tetragonal MnCoRh4Ga2 (space group P4/mmm) by r²SCAN+SOC => spin magnetisation 0.83 T
monoclinic YInS3 (space group P2_1/m), electron transport by r²SCAN+SOC => 600 K Seebeck coefficient when doped to 1e+18 carriers per cubic centimeter -570 μV/K, 600 K Seebeck coefficient when doped to 1e+19 carriers per cubic centimeter -372 μV/K, 600 K Seebeck coefficient when doped to 1e+20 carriers per cubic centimeter -184 μV/K, 600 K Seebeck coefficient when doped to 1e+21 carriers per cubic centimeter -64 μV/K
low-pressure Mg3BN3, -1.5% [1-100] uniaxial strain by HSE06 => calculated minimum direct energy gap 2.499 eV
bcc Mo (110)/orthorhombic BaZnOS (110), lattice match 2 by r²SCAN+rVV10 => closest atomic contact across the interface 2.03 Å, interface dipole Δ 1.35 eV